Y5Bi4S [I4/m], (001) surface, 12.3 Å film by DFT (PBEsol) => surface energy 0.50 J/m²
Hf3ZrN4(10-10) surface [P63/mmc], top layer Zr (out of Hf2ZrN2), then 2 N (out of Hf2N4), 2 Hf (out of Hf2ZrN2), ZrN2 (out of Hf2ZrN2), Hf2N2 (out of Hf2N4), Hf2N2 (out of Hf2ZrN2) and Hf2ZrN2 by r2SCAN meta-GGA => surface energy 2.06 J/m²